C1 S3 Sc4 (space group I4/mmm)
functional: DFT (r2SCAN)
cell volume: 266.4 Å³
number of atoms in the cell: 16

Hf5 N2 Zr1 (space group C2)
functional: DFT-PBEsol
unit cell volume: 271.9 Å³
number of atoms in the cell: 16